DFT results

Calculations on Mn<sub>2</sub>ScInO<sub>6</sub> [R3] with r2SCAN+U yield a vibrational Helmholtz energy A<sub>vib</sub> at 50 K of 65 meV atom⁻¹, a vibrational Helmholtz energy A<sub>vib</sub> at 100 K of 64 meV atom⁻¹, a vibrational Helmholtz energy A<sub>vib</sub> at 200 K of 56 meV atom⁻¹, a vibrational Helmholtz energy A<sub>vib</sub> at 298 K of 41 meV atom⁻¹, a vibrational Helmholtz energy A<sub>vib</sub> at 600 K of -41 meV atom⁻¹ and a vibrational Helmholtz energy A<sub>vib</sub> at 1000 K of -206 meV atom⁻¹.
With r2SCAN+rVV10, we obtain for BaPb<sub>2</sub>(CO<sub>3</sub>)<sub>2</sub>F<sub>2</sub> [R-3m] a vibrational Helmholtz energy A<sub>vib</sub> at 50 K of 79 meV atom⁻¹, a vibrational Helmholtz energy A<sub>vib</sub> at 100 K of 76 meV atom⁻¹, a vibrational Helmholtz energy A<sub>vib</sub> at 200 K of 61 meV atom⁻¹, a vibrational Helmholtz energy A<sub>vib</sub> at 298 K of 38 meV atom⁻¹, a vibrational Helmholtz energy A<sub>vib</sub> at 600 K of -66 meV atom⁻¹ and a vibrational Helmholtz energy A<sub>vib</sub> at 1000 K of -256 meV atom⁻¹.
Calculations on Na3Gd(CO3)3 [Ama2] with DFT (r2SCAN) yield a vibrational Helmholtz energy A<sub>vib</sub> at 50 K of 95 meV atom⁻¹, a vibrational Helmholtz energy A<sub>vib</sub> at 100 K of 94 meV atom⁻¹, a vibrational Helmholtz energy A<sub>vib</sub> at 200 K of 84 meV atom⁻¹, a vibrational Helmholtz energy A<sub>vib</sub> at 298 K of 67 meV atom⁻¹, a vibrational Helmholtz energy A<sub>vib</sub> at 600 K of -17 meV atom⁻¹ and a vibrational Helmholtz energy A<sub>vib</sub> at 1000 K of -177 meV atom⁻¹.
Calculations on Cu<sub>3</sub>VTe<sub>3</sub>S [R3m] with DFT (r2SCAN) yield a vibrational Helmholtz energy A<sub>vib</sub> at 50 K of 30 meV atom⁻¹, a vibrational Helmholtz energy A<sub>vib</sub> at 100 K of 26 meV atom⁻¹, a vibrational Helmholtz energy A<sub>vib</sub> at 200 K of 4 meV atom⁻¹, a vibrational Helmholtz energy A<sub>vib</sub> at 298 K of -27 meV atom⁻¹, a vibrational Helmholtz energy A<sub>vib</sub> at 600 K of -168 meV atom⁻¹ and a vibrational Helmholtz energy A<sub>vib</sub> at 1000 K of -413 meV atom⁻¹.
Calculations on RaAc<sub>2</sub>PtO<sub>5</sub> [P4/mbm] with DFT (r2SCAN) yield a vibrational Helmholtz energy A<sub>vib</sub> at 50 K of 44 meV atom⁻¹, a vibrational Helmholtz energy A<sub>vib</sub> at 100 K of 40 meV atom⁻¹, a vibrational Helmholtz energy A<sub>vib</sub> at 200 K of 23 meV atom⁻¹, a vibrational Helmholtz energy A<sub>vib</sub> at 298 K of -4 meV atom⁻¹, a vibrational Helmholtz energy A<sub>vib</sub> at 600 K of -126 meV atom⁻¹ and a vibrational Helmholtz energy A<sub>vib</sub> at 1000 K of -346 meV atom⁻¹.
With DFT (r2SCAN), we obtain for KGdP<sub>4</sub>O<sub>12</sub> [C2/c] a vibrational Helmholtz energy A<sub>vib</sub> at 50 K of 94 meV atom⁻¹, a vibrational Helmholtz energy A<sub>vib</sub> at 100 K of 92 meV atom⁻¹, a vibrational Helmholtz energy A<sub>vib</sub> at 200 K of 83 meV atom⁻¹, a vibrational Helmholtz energy A<sub>vib</sub> at 298 K of 68 meV atom⁻¹, a vibrational Helmholtz energy A<sub>vib</sub> at 600 K of -9 meV atom⁻¹ and a vibrational Helmholtz energy A<sub>vib</sub> at 1000 K of -163 meV atom⁻¹.
With DFT (r2SCAN), we obtain for BaAg<sub>2</sub>VS<sub>4</sub> [I222] a vibrational Helmholtz energy A<sub>vib</sub> at 50 K of 29 meV atom⁻¹, a vibrational Helmholtz energy A<sub>vib</sub> at 100 K of 23 meV atom⁻¹, a vibrational Helmholtz energy A<sub>vib</sub> at 200 K of -2 meV atom⁻¹, a vibrational Helmholtz energy A<sub>vib</sub> at 298 K of -38 meV atom⁻¹, a vibrational Helmholtz energy A<sub>vib</sub> at 600 K of -189 meV atom⁻¹ and a vibrational Helmholtz energy A<sub>vib</sub> at 1000 K of -448 meV atom⁻¹.
With DFT (r2SCAN), we obtain for RhSbP [P2<sub>1</sub>/c] a vibrational Helmholtz energy A<sub>vib</sub> at 50 K of 42 meV atom⁻¹, a vibrational Helmholtz energy A<sub>vib</sub> at 100 K of 39 meV atom⁻¹, a vibrational Helmholtz energy A<sub>vib</sub> at 200 K of 26 meV atom⁻¹, a vibrational Helmholtz energy A<sub>vib</sub> at 298 K of 3 meV atom⁻¹, a vibrational Helmholtz energy A<sub>vib</sub> at 600 K of -110 meV atom⁻¹ and a vibrational Helmholtz energy A<sub>vib</sub> at 1000 K of -317 meV atom⁻¹.
Calculations on AlSiP<sub>3</sub> [Pnma] with DFT (r2SCAN) yield a vibrational Helmholtz energy A<sub>vib</sub> at 50 K of 57 meV atom⁻¹, a vibrational Helmholtz energy A<sub>vib</sub> at 100 K of 56 meV atom⁻¹, a vibrational Helmholtz energy A<sub>vib</sub> at 200 K of 48 meV atom⁻¹, a vibrational Helmholtz energy A<sub>vib</sub> at 298 K of 31 meV atom⁻¹, a vibrational Helmholtz energy A<sub>vib</sub> at 600 K of -58 meV atom⁻¹ and a vibrational Helmholtz energy A<sub>vib</sub> at 1000 K of -234 meV atom⁻¹.
Calculations on KFe3(SeO4)2(OH)6 [R-3m] with r2SCAN+U yield a vibrational Helmholtz energy A<sub>vib</sub> at 50 K of 126 meV atom⁻¹, a vibrational Helmholtz energy A<sub>vib</sub> at 100 K of 125 meV atom⁻¹, a vibrational Helmholtz energy A<sub>vib</sub> at 200 K of 117 meV atom⁻¹, a vibrational Helmholtz energy A<sub>vib</sub> at 298 K of 103 meV atom⁻¹, a vibrational Helmholtz energy A<sub>vib</sub> at 600 K of 31 meV atom⁻¹ and a vibrational Helmholtz energy A<sub>vib</sub> at 1000 K of -115 meV atom⁻¹.
Calculations on Eu<sub>2</sub>Cu<sub>6</sub>P<sub>5</sub> [I4/mmm] with DFT (r2SCAN) yield a vibrational Helmholtz energy A<sub>vib</sub> at 50 K of 32 meV atom⁻¹, a vibrational Helmholtz energy A<sub>vib</sub> at 100 K of 28 meV atom⁻¹, a vibrational Helmholtz energy A<sub>vib</sub> at 200 K of 8 meV atom⁻¹, a vibrational Helmholtz energy A<sub>vib</sub> at 298 K of -22 meV atom⁻¹, a vibrational Helmholtz energy A<sub>vib</sub> at 600 K of -157 meV atom⁻¹ and a vibrational Helmholtz energy A<sub>vib</sub> at 1000 K of -396 meV atom⁻¹.
With DFT (r2SCAN), we obtain for Nd2HfS5 [Pnma] a vibrational Helmholtz energy A<sub>vib</sub> at 50 K of 36 meV atom⁻¹, a vibrational Helmholtz energy A<sub>vib</sub> at 100 K of 33 meV atom⁻¹, a vibrational Helmholtz energy A<sub>vib</sub> at 200 K of 16 meV atom⁻¹, a vibrational Helmholtz energy A<sub>vib</sub> at 298 K of -10 meV atom⁻¹, a vibrational Helmholtz energy A<sub>vib</sub> at 600 K of -135 meV atom⁻¹ and a vibrational Helmholtz energy A<sub>vib</sub> at 1000 K of -358 meV atom⁻¹.
With r2SCAN+rVV10, we obtain for Na(CH<sub>4</sub>ON<sub>2</sub>)Cl·H<sub>2</sub>O [C2] a vibrational Helmholtz energy A<sub>vib</sub> at 50 K of 193 meV atom⁻¹, a vibrational Helmholtz energy A<sub>vib</sub> at 100 K of 192 meV atom⁻¹, a vibrational Helmholtz energy A<sub>vib</sub> at 200 K of 183 meV atom⁻¹, a vibrational Helmholtz energy A<sub>vib</sub> at 298 K of 169 meV atom⁻¹, a vibrational Helmholtz energy A<sub>vib</sub> at 600 K of 101 meV atom⁻¹ and a vibrational Helmholtz energy A<sub>vib</sub> at 1000 K of -29 meV atom⁻¹.
With DFT (r2SCAN), we obtain for ZrRhBi [F-43m] a vibrational Helmholtz energy A<sub>vib</sub> at 50 K of 27 meV atom⁻¹, a vibrational Helmholtz energy A<sub>vib</sub> at 100 K of 22 meV atom⁻¹, a vibrational Helmholtz energy A<sub>vib</sub> at 200 K of 1 meV atom⁻¹, a vibrational Helmholtz energy A<sub>vib</sub> at 298 K of -31 meV atom⁻¹, a vibrational Helmholtz energy A<sub>vib</sub> at 600 K of -173 meV atom⁻¹ and a vibrational Helmholtz energy A<sub>vib</sub> at 1000 K of -422 meV atom⁻¹.
Calculations on Ag<sub>2</sub>CdP<sub>2</sub>S<sub>6</sub> [C2/c] with r2SCAN+rVV10 yield a vibrational Helmholtz energy A<sub>vib</sub> at 50 K of 42 meV atom⁻¹, a vibrational Helmholtz energy A<sub>vib</sub> at 100 K of 38 meV atom⁻¹, a vibrational Helmholtz energy A<sub>vib</sub> at 200 K of 19 meV atom⁻¹, a vibrational Helmholtz energy A<sub>vib</sub> at 298 K of -9 meV atom⁻¹, a vibrational Helmholtz energy A<sub>vib</sub> at 600 K of -136 meV atom⁻¹ and a vibrational Helmholtz energy A<sub>vib</sub> at 1000 K of -362 meV atom⁻¹.
With DFT (r2SCAN), we obtain for anatase TiO2 [I41/amd] a vibrational Helmholtz energy A<sub>vib</sub> at 50 K of 72 meV atom⁻¹, a vibrational Helmholtz energy A<sub>vib</sub> at 100 K of 71 meV atom⁻¹, a vibrational Helmholtz energy A<sub>vib</sub> at 200 K of 64 meV atom⁻¹, a vibrational Helmholtz energy A<sub>vib</sub> at 298 K of 50 meV atom⁻¹, a vibrational Helmholtz energy A<sub>vib</sub> at 600 K of -28 meV atom⁻¹ and a vibrational Helmholtz energy A<sub>vib</sub> at 1000 K of -185 meV atom⁻¹.
Calculations on CeHf<sub>7</sub>O<sub>16</sub> [P1] with DFT (r2SCAN) yield a vibrational Helmholtz energy A<sub>vib</sub> at 50 K of 66 meV atom⁻¹, a vibrational Helmholtz energy A<sub>vib</sub> at 100 K of 64 meV atom⁻¹, a vibrational Helmholtz energy A<sub>vib</sub> at 200 K of 55 meV atom⁻¹, a vibrational Helmholtz energy A<sub>vib</sub> at 298 K of 39 meV atom⁻¹, a vibrational Helmholtz energy A<sub>vib</sub> at 600 K of -47 meV atom⁻¹ and a vibrational Helmholtz energy A<sub>vib</sub> at 1000 K of -218 meV atom⁻¹.
With r2SCAN+rVV10, we obtain for hexagonal LaCl<sub>3</sub> a vibrational Helmholtz energy A<sub>vib</sub> at 50 K of 29 meV atom⁻¹, a vibrational Helmholtz energy A<sub>vib</sub> at 100 K of 25 meV atom⁻¹, a vibrational Helmholtz energy A<sub>vib</sub> at 200 K of 6 meV atom⁻¹, a vibrational Helmholtz energy A<sub>vib</sub> at 298 K of -25 meV atom⁻¹, a vibrational Helmholtz energy A<sub>vib</sub> at 600 K of -161 meV atom⁻¹ and a vibrational Helmholtz energy A<sub>vib</sub> at 1000 K of -402 meV atom⁻¹.
Calculations on NbSbO<sub>5</sub> [C2/c] with DFT (r2SCAN) yield a vibrational Helmholtz energy A<sub>vib</sub> at 50 K of 74 meV atom⁻¹, a vibrational Helmholtz energy A<sub>vib</sub> at 100 K of 72 meV atom⁻¹, a vibrational Helmholtz energy A<sub>vib</sub> at 200 K of 64 meV atom⁻¹, a vibrational Helmholtz energy A<sub>vib</sub> at 298 K of 49 meV atom⁻¹, a vibrational Helmholtz energy A<sub>vib</sub> at 600 K of -31 meV atom⁻¹ and a vibrational Helmholtz energy A<sub>vib</sub> at 1000 K of -193 meV atom⁻¹.
Calculations on Sc2GeO5 [C2/c] with DFT (r2SCAN) yield a vibrational Helmholtz energy A<sub>vib</sub> at 50 K of 74 meV atom⁻¹, a vibrational Helmholtz energy A<sub>vib</sub> at 100 K of 73 meV atom⁻¹, a vibrational Helmholtz energy A<sub>vib</sub> at 200 K of 66 meV atom⁻¹, a vibrational Helmholtz energy A<sub>vib</sub> at 298 K of 52 meV atom⁻¹, a vibrational Helmholtz energy A<sub>vib</sub> at 600 K of -24 meV atom⁻¹ and a vibrational Helmholtz energy A<sub>vib</sub> at 1000 K of -180 meV atom⁻¹.
With DFT (r2SCAN), we obtain for Pt<sub>2</sub>Sc<sub>2</sub>O<sub>7</sub> [Fd-3m] a vibrational Helmholtz energy A<sub>vib</sub> at 50 K of 74 meV atom⁻¹, a vibrational Helmholtz energy A<sub>vib</sub> at 100 K of 73 meV atom⁻¹, a vibrational Helmholtz energy A<sub>vib</sub> at 200 K of 66 meV atom⁻¹, a vibrational Helmholtz energy A<sub>vib</sub> at 298 K of 53 meV atom⁻¹, a vibrational Helmholtz energy A<sub>vib</sub> at 600 K of -23 meV atom⁻¹ and a vibrational Helmholtz energy A<sub>vib</sub> at 1000 K of -179 meV atom⁻¹.
Calculations on BaCu<sub>2</sub>S<sub>2</sub> [I4/mmm] with DFT (r2SCAN) yield a vibrational Helmholtz energy A<sub>vib</sub> at 50 K of 26 meV atom⁻¹, a vibrational Helmholtz energy A<sub>vib</sub> at 100 K of 20 meV atom⁻¹, a vibrational Helmholtz energy A<sub>vib</sub> at 200 K of -4 meV atom⁻¹, a vibrational Helmholtz energy A<sub>vib</sub> at 298 K of -39 meV atom⁻¹, a vibrational Helmholtz energy A<sub>vib</sub> at 600 K of -191 meV atom⁻¹ and a vibrational Helmholtz energy A<sub>vib</sub> at 1000 K of -451 meV atom⁻¹.
With r2SCAN+rVV10, we obtain for MnAsS4 [C2/m] a vibrational Helmholtz energy A<sub>vib</sub> at 50 K of 43 meV atom⁻¹, a vibrational Helmholtz energy A<sub>vib</sub> at 100 K of 41 meV atom⁻¹, a vibrational Helmholtz energy A<sub>vib</sub> at 200 K of 29 meV atom⁻¹, a vibrational Helmholtz energy A<sub>vib</sub> at 298 K of 7 meV atom⁻¹, a vibrational Helmholtz energy A<sub>vib</sub> at 600 K of -100 meV atom⁻¹ and a vibrational Helmholtz energy A<sub>vib</sub> at 1000 K of -302 meV atom⁻¹.
With DFT (r2SCAN), we obtain for SrMn<sub>2</sub>As<sub>2</sub> [I4/mmm] a vibrational Helmholtz energy A<sub>vib</sub> at 50 K of 27 meV atom⁻¹, a vibrational Helmholtz energy A<sub>vib</sub> at 100 K of 22 meV atom⁻¹, a vibrational Helmholtz energy A<sub>vib</sub> at 200 K of 0.0 meV atom⁻¹, a vibrational Helmholtz energy A<sub>vib</sub> at 298 K of -33 meV atom⁻¹, a vibrational Helmholtz energy A<sub>vib</sub> at 600 K of -178 meV atom⁻¹ and a vibrational Helmholtz energy A<sub>vib</sub> at 1000 K of -431 meV atom⁻¹.